Computed values

LaAgZnAs2 (No. 156), bands: hse06, direction: fastest, kelvin: 300, field: 100, length: 50, mass: 0.4 by ensemble Monte Carlo (on r2SCAN's valleys corrected by HSE06, with an input set by hand) (remark: with an input chosen by hand, with imaginary phonons left out, with the atoms held under strain) -> Monte Carlo electron mobility along the field 180 cm²/(V s)